Computed values

The (100) surface of LaCoNiP2 in I-4m2 (7.6 Å film) was studied in PBEsol+DMFT, where its electronic heat capacity coefficient γ equals 10.715 mJ/(mol K²).